According to LC-ωPBE, Mg1 Pb2 S4 Sn1 (#10) has a V/N of 23.6 Å³/atom.
At the r2SCAN level, F5 Ga1 Sr1 (#19) shows an electron effective mass along a of 0.57 mₑ, an electron effective mass m_e* along the c direction of 0.59 mₑ and a conduction-band effective mass along b of 0.59 mₑ.
According to LDA+SOC, Al2 W1 Zn1 (#119) has a formation energy from the elements of -0.10 eV/atom.
At the r²SCAN+rVV10 level, Ca1 La2 Te6 Y3 (#12) shows a plasma frequency ω_p of 3.32 eV, a √⟨v_F²⟩ of 4.92 ×10⁵ m/s, a bulk resistivity × electron mean free path of 23.7 ×10⁻¹⁶ Ω m², a minimum plasma frequency of 2.51 eV, a max. plasma freq. of 3.93 eV and a resistivity–mean free path product along the best axis of 18.0 ×10⁻¹⁶ Ω m².
At the r²SCAN + spin-orbit coupling level, hole-type charge carriers in cubic cesium silver antimony chloride shows a (S²σ/τ)_max at T = 300 K of 15 ×10¹⁰ W/(m K² s), a (S²σ/τ)_max at T = 600 K of 36 ×10¹⁰ W/(m K² s) and a (S²σ/τ)_max at T = 900 K of 52 ×10¹⁰ W/(m K² s).
At the r2SCAN level, crystalline Nb3ZrN4 in contact with hafnium silicate, with 2 O/nm² at the interface (remark: a learned potential made the glass) shows a workfunction of the detached gate metal of 4.845 eV and an unrelaxed work of adhesion of 2.603 J m⁻².
According to r²SCAN+U, Ba2 Ce1 Mo1 O6 (#87) has an electric field gradient (EFG) V_zz at barium nuclei of -2.96 ×10²¹ V/m², a η of the EFG at Ba of 0.00, a size of the Ba NMR quadrupolar coupling C_Q of 16.9 MHz, a maximum barium nuclear quadrupole resonance (NQR) frequency of 8.46 MHz, an electric field gradient (EFG) V_zz at molybdenum nuclei of -9.48 ×10²¹ V/m² and a η of the EFG at Mo of 0.00.
According to r2SCAN, As6 Ca1 Pt4 (#15) has an E above hull of 0.0 meV per atom, a cohesive energy (E_coh) of 4.57 eV/atom, a volumetric mass density of 9.83 g/cc and a spin-orbit-corrected formation energy per atom of -0.730 eV/atom.
Measurements on BaTa2O6 (orthorhombic) find a band gap of 4.1 eV. According to HSE06, BaTa2O6 (C2/m) has a calculated energy gap of 5.60 eV.
At the r2SCAN level, Ga1 In7 O12 (#15) shows an E above hull of 19 meV per atom, a cohesive energy (E_coh) of 4.55 eV/atom and a volumetric mass density of 6.98 g/cc.
At the r2SCAN level, HfNbNi2 (C2/m) shows a volumetric mass density of 10.60 g/cc, a formation energy with respect to competing phases of 78 meV per atom, a cohesive energy (E_coh) of 5.82 eV/atom and a N(E_F) of 0.74 per eV per atom.
At the r²SCAN+rVV10 shifted to the HSE06 gap level, Ce2 S2 Se1 (#71) shows a n_∞ of 2.13, an optical dielectric constant of 4.56, a n at 589 nm of 2.21, a static electronic birefringence of 0.076, a birefringence Δn at 589 nm of 0.082 and a constringence of 20.
At the r2SCAN level, Ag1 La1 Mg1 Zn1 (#216) shows a mean imaginary dielectric constant ε₂ due to interband transitions at wavelengths of 800 to 2500 nm of 31.
At the r2SCAN level, the (210) surface of Li1 Ni3 Sn2 (#58) (non-spin-polarized) (remark: perhaps lowered by a distortion) shows a surface energy per unit area of 1.03 J m⁻².
At the r²SCAN with HSE06 band edges level, the point defect Na_K in K1 Na1 Nd1 O5 Ta1 (#129) (optimal growth conditions for forming the defect) shows a formation energy at the VBM for charge state 0 of 0.52 eV.
According to HSE06 + spin-orbit coupling, conduction electrons in thallium lead iodide (TlPbI3) (#63) has an absolute Seebeck coefficient S(T = 600 K) at doping level N = 1e+18 cm⁻³ of -451 μV/K, an absolute Seebeck coefficient S(T = 600 K) at doping level N = 1e+19 cm⁻³ of -258 μV/K, an absolute Seebeck coefficient S(T = 600 K) at doping level N = 1e+20 cm⁻³ of -103 μV/K and an absolute Seebeck coefficient S(T = 600 K) at doping level N = 1e+21 cm⁻³ of -71 μV/K.
According to Kwant, on bands from HSE06 with spin-orbit coupling, Be1 K1 Sb1 (#194) (remark: or more, for an indirect gap, without phonons) has a tunnelling resistance at zero bias of 5 log₁₀ of Ω cm².
According to MACE-MPA-0 (machine-learned potential), Al3 Co2 (#164) ((11-20) in-plane biaxial strain of -2%) has a V/N of 13.3 Å³/atom.
At the r2SCAN level, Au1 Zr2 (#140) shows an average DOS within approximately ±0.2 eV of the Fermi level of 1.157 states/eV per atom, an orientationally averaged unscreened plasma frequency of 3.848 eV, a ħω_p,ab of 3.200 eV, a ħω_p,c of 4.893 eV, a direction-averaged resistivity scaling figure of merit (ρ_0λ) of 10.52 10⁻¹⁶ Ω m² and a basal-plane ρλ of 15.28 10⁻¹⁶ Ω m².
At the PET-MAD corrected by r²SCAN, by classical dynamics level, Cu29 Se16 (#1) shows a log₁₀ D*_Cu (600 K, perfect crystal, value or upper limit) of -5.28 log₁₀ of cm²/s.
At the r²SCAN+rVV10 level, K4ZnBi2 (C2221) (remark: without LO-TO splitting) shows a highest Γ-point phonon frequency of 261 1/cm.
According to r²SCAN+rVV10, Rb2 Te4 U1 (#139) has a 6d-projected local density of states at the Fermi level per eV per uranium atom of 0.019, a 5f-projected local density of states at the Fermi level per eV per uranium atom of 1.08, a 5s-projected local density of states at the Fermi level per eV per tellurium atom of 0.001 and a 5p-projected local density of states at the Fermi level per eV per tellurium atom of 0.14.
According to r2SCAN, O5 Rb5 Sb1 (#5) has a C11 of 64.2 GPa, a C12 of 30.3 GPa, a C13 of 10.3 GPa, a C22 of 38.7 GPa, a C23 of 20.0 GPa and a C33 of 43.3 GPa.
At the r2SCAN level, Fe4 Ga8 La1 (#139) shows a magnetization M of 0.00 μB/atom.